First-principles data

According to r²SCAN, molybdenum nickel phosphide (MoNiP2) in P6_3/mmc, No. 194 has an optical reflectivity R at 450 nm of 51 %, an optical reflectivity R at 550 nm of 48 %, an optical reflectivity R at 633 nm of 49 % and an optical reflectivity R at 650 nm of 49 %.
According to r²SCAN, SrCu2GeSe4 in Ama2, No. 40 has a ΔE_hull of 12 meV per atom, a cohesion energy of 3.76 eV/atom and a ρ_calc of 5.24 g/cm^3. Experiment gives SrCu2GeSe4 (Ama2) a density of 5.279 g/cm³ (orthorhombic, single crystal, from X-ray cell).
At the r2SCAN+rVV10 level, SbTe in P-3m1, No. 164 shows a shear modulus G of 22 GPa and an elastic modulus (E) of 53 GPa.
According to r2SCAN+U, rubidium copper fluoride (Rb2Cu3F8) in C2/m, No. 12 has a mean Bader effective charge Q_B of Rb of 0.92 e, a mean Bader effective charge Q_B of Cu of 1.42 e and a mean Bader effective charge Q_B of F of -0.76 e.
According to SevenNet-0 (machine-learned potential), MgPd2Ag in P4/mmm (remark: doubtful: it relaxed to a cell whose proportions differ from the given one's by over 8%; without LO-TO splitting) has a highest phonon wavenumber at q = 0 (without LO–TO splitting) of 232 cm-1.
At the r²SCAN level, Sr4Rh3C5 in C2/m shows a ⟨V_Bader⟩(Sr) of 19.2 Å^3, a ⟨V_Bader⟩(Rh) of 24.9 Å^3 and a ⟨V_Bader⟩(C) of 15.3 Å^3.
According to r2SCAN+U, lithium uranium oxide (LiU3O8) in Amm2, No. 38 has a m*_DOS (electrons) of 23 mₑ, an effective density of states in the conduction band at 300 K of 2.8e+21 per cm³, a ΔE to next CB (same spin) of 0.00 eV, a m_h* of 21 mₑ, a density-of-states mass m_d* for holes of 19 mₑ and an effective density of states in the valence band at 300 K of 2e+21 per cm³.
At the r²SCAN level, Ca5In2 intermetallic in R-3m, No. 166 shows an atomic volume of 33.5 Å3/atom.
At the r²SCAN level, La2ZrFe9 intermetallic in R-3m, No. 166 shows a 3d-projected electron count per Fe site in the occupied bands of 6.7 and a band center ε_3d − E_F of occupied Fe states of -2.56 eV.
According to HSE06+SOC, holes in Ba3Sc2F12 in P4/mbm (remark: The holes are so heavy that they may hop rather than move in bands, which the calculation assumes) has a Seebeck coefficient at 900 K and a carrier concentration of 1e+18 cm⁻³ of 849 uV/K, a Seebeck coefficient at 900 K and a carrier concentration of 1e+19 cm⁻³ of 651 uV/K, a Seebeck coefficient at 900 K and a carrier concentration of 1e+20 cm⁻³ of 453 uV/K and a Seebeck coefficient at 900 K and a carrier concentration of 1e+21 cm⁻³ of 258 uV/K.
According to r2SCAN+U shifted to the HSE06 gap, sodium cerium scandium chloride (NaCeScCl6) in C2/c, No. 15 has a refractive index along the b axis at 589 nm of 1.70, a refractive index n_c at 589 nm of 1.74 and a refractive index n at 589 nm for polarisation normal to (100) of 1.79.
According to r²SCAN, gadolinium bismuth oxide (Gd2BiO2) in I4/mmm, No. 139 has an atomic volume of 20.8 Å3/atom.
According to r2SCAN+rVV10 shifted to the HSE06 gap, Li2CaIrCl8 in P-1 has a real part of the refractive index at 589 nm with the electric field 12° off the a axis of 1.38, a refractive index at 589 nm in a direction 34° from the b axis of 1.82 and a n(589 nm) at 8° from c of 1.98.
According to r2SCAN+rVV10 shifted to the HSE06 gap, C20H8F12N2O8Ru2 in P-1, No. 2 has a refractive index in the long-wavelength limit of 1.83, a high-frequency relative permittivity of 3.36, a real refractive index (589 nm) of 2.02, a birefringence Δn at long wavelengths of 0.462, a birefringence value (Δn) at λ = 589 nm of 0.806 and an absorption threshold for vertical transitions at α = 1 μm⁻¹ of 2.34 eV.
According to GGA-PBEsol, a neutral O vacancy (next to 2 Co and 1 Ni) in Co3Ni2O8 in C2/m (26-atom cell, from the pure elements) has a formation enthalpy of 2.18 eV.
At the r²SCAN level, strontium copper aluminum germanide (SrCuAlGe2) in I-4m2, No. 119 shows an absorption cross section per unit volume of a small sphere in water from 400 to 700 nm of 10 μm²/μm³ and an absorption cross section per unit volume of a small sphere in water from 700 to 1350 nm of 6.1 μm²/μm³.
According to r²SCAN, the (121) surface of SrMg5Sn2 in Immm has a surface formation energy of 0.62 J/m².
At the r2SCAN+rVV10 level, the hexagonal Ru(0001)/orthorhombic BaPd(010) interface shows an ideal work of separation of 1.85 J/m², a minimum atom–atom distance between film and substrate of 2.70 Å and a contact potential difference V_CPD of 3.06 eV.
According to r²SCAN, SrTeO4 in C2/c, No. 15 has a calculated minimum vertical gap between the valence and conduction bands of 2.33 eV and a calculated band gap including spin-orbit coupling of 2.29 eV.
According to r²SCAN, a neutral Pt vacancy in CaPtGa intermetallic in Pnma, No. 62 (Pt-rich) has a formation enthalpy of 2.40 eV.
At the r²SCAN level, Ba3W2O9 in R-3c shows a ΔE_f of -2.92 eV/atom.
At the r²SCAN level, lithium europium iridium hydride (LiEuIrH6) in F-43m, No. 216 shows a saturation magnetization of 0.87 T.
According to r2SCAN+rVV10, C8H12Br4Se in P-1, No. 2 has a 2p-projected electron count per C site in the occupied bands of 3.2, a 1s-projected electron count per H site in the occupied bands of 0.7, a centre of gravity of the occupied H 1s states with respect to the top of the valence band of -4.91 eV, a 4p-projected electron count per Se site in the occupied bands of 3.7, a 4p-projected electron count per Br site in the occupied bands of 5.2 and a centre of gravity of the occupied Br 4p states with respect to the top of the valence band of -1.35 eV.
At the HSE06+D3(BJ) level, a neutral S antisite on the Sb site in SbSBr in Pnma, No. 62 (24-atom host supercell) shows a calculated energy gap between occupied and unoccupied states of 0.813 eV, a total magnetization of the cell of 1 Bohr magnetons and a largest local magnetic moment (spin contribution) of 0.286 Bohr magnetons.
According to optPBE-vdW, a neutral O interstitial in In3Al3P4Sb2 in P1 (24-atom cell, from the pure elements) (remark: doubtful: it includes the strain energy of another functional's geometry) has a formation enthalpy of -1.90 eV.
At the r²SCAN level, La8NiGa2 intermetallic in C2/m, No. 12 shows a real part of the dielectric function at 633 nm of -7.5 and an ε″(633 nm) of 27.
At the HSE06 level, GaAsO4 in I41md shows a calculated minimum vertical gap between the valence and conduction bands of 2.39 eV and a calculated band gap including spin-orbit coupling of 2.39 eV.
At the r²SCAN level, Cu3Zn intermetallic in Pmmn, No. 59 shows a ⟨V_Bader⟩(Cu) of 12.0 Å^3 and a ⟨V_Bader⟩(Zn) of 11.7 Å^3.
According to HSE06, a K dopant on a Cs site in cesium magnesium hydride (CsMgH3) in R-3m, No. 166 (Wyckoff site 3a, x = 0, y = 0, z = 0) has a (0/2+) transition level above the valence band of 1.04 eV and a (0/2+) transition level below the conduction band of 2.63 eV.
At the r²SCAN level, Y4Au2O in P21/m shows a ΔE_f of -1.45 eV/atom.
According to r²SCAN, strontium iridium boride (SrIr3B2) in P6/mmm, No. 191 has a ρλ figure of merit for c-axis transport of 23.29 10⁻¹⁶ Ω m².
According to GGA-PBEsol, Mn7Ga intermetallic in I4/mmm, No. 139 has an average DOS within approximately ±0.2 eV of the Fermi level of 1.339 states/eV per atom, a spin polarization ratio near the Fermi energy of 35.29 %, a polycrystalline shear modulus in the Voigt-Reuss-Hill approximation of 83.68 GPa, a Young's modulus E in the Hill approximation of 224.8 GPa, an elastic stiffness c11 of 381.2 GPa and an elastic stiffness c12 of 137.4 GPa.